DFT (r2SCAN) run on tetragonal LuHfSn4 (I41md, #109) finished: total moment μ_tot = 0.00 μB per formula unit